Calculated properties

| compound | symmetry | system | experimental value | method | remark | result |
|---|---|---|---|---|---|---|
| CuInS2(010) slab | Pna2_1, #33 | 11.6-Å-thick slab | CuInS2 (I-42d): surface ionisation energy = 5.05 eV | OFR2 | - | valence band maximum below the vacuum level 5.01 eV |
| Pu3Rb4S8Zr | R-3m, #166 | - | - | r2SCAN+rVV10 | - | atomic volume 27.2 A^3/atom |
| Rb3Ag3MgCl8 | R-3m | - | - | r2SCAN+rVV10 | - | m_n* parallel to the (001) plane 0.39 mₑ; electron effective mass m_e* along the c direction 0.44 mₑ |
| amorphous Si69B20Zn11 oxide | - | - | - | r2SCAN+rVV10 | a learned potential made the glass | volumetric mass density 2.351 g cm⁻³; elastic modulus 44.547 GPa; average cation coordination number 3.752; mean nearest-neighbour bond distance 1.615 Å; formation energy relative to the pure elements -2.752 eV/atom |